Simulation summary

SrS3 (space group P-421m) | r²SCAN | wavenumber of the most intense Raman band 449 cm-1 | percent of the area under the Raman spectrum due to the strongest band 34 | scattering efficiency per unit path length and solid angle of the strongest Raman peak 1800 ×10⁻⁹ per cm per sr | summed Raman efficiency ΣS_i (all peaks) 5300 ×10⁻⁹ per cm per sr | ⟨ε$_∞$⟩ 5.69
Dy$_3$GaO$_6$ (space group Cmc2$_1$, #36), for T = 600 K | r²SCAN | cubic anharmonic force as a percentage of the harmonic force at classical thermal displacements 22 | percentage share of four-phonon interactions in the scattering of heat-conducting phonons 10 | percentage of κ$_{lat}$ carried by phonon coherences 17
BaCaSi (space group P4/nmm, #129), for T = 300 K | r²SCAN | frequency below which phonons contribute 50% of κ$_L$ in 100 nm grains 73 cm-1 | frequency below which phonons contribute 90% of κ$_L$ in 100 nm grains 179 cm-1
Ga$_4$AlN$_4$As (space group I-4m2, #119) | r²SCAN+SOC | E$_f$ -0.58 eV per atom
Ti$_3$Nb (space group Fm-3m, #225) | PBEsol | mass per unit volume 5.89 g/cc | energy relative to the most stable decomposition products 82 meV per atom | total DOS at the Fermi energy 2.08 per eV per atom
Zr$_4$ZnSnC$_2$ (space group P-6m2, #187) | r²SCAN | interband contribution to ε$_2$ at 3 eV 13 | interband contribution to ε$_2$ at 5 eV 10
PtTeS/molybdenum disulfide vdW heterojunction | r²SCAN+rVV10 | interface binding energy 16.2 meV/Å² | interlayer spacing 3.38 angstrom | interface dipole Δ 0.0879 eV
Ir$_2$Pt, (010)-cut slab, roughly 12 Å in thickness, outermost Ir sites occupied by Co | TM | DOS within ~0.2 eV of E$_F$ 1.211 states/eV per atom | spin polarisation in the vicinity of the Fermi level 3.50 % | highest spin magnetic moment among all atomic sites 1.941 Bohr magnetons